Simulation summary

Ge2SiF8 (C2/m) was studied in HSE06 hybrid DFT, where its theoretical smallest valence-to-conduction band separation at the same k-point equals 6.20 eV and its theoretical band gap with SOC equals 6.19 eV.